Calculated properties

We ran rMS-RPBEl on Cu4NiAg in Amm2, orthorhombic and found that its mean density of states in a window of roughly ±0.4 eV centred on E_F is 0.455 states/eV per atom.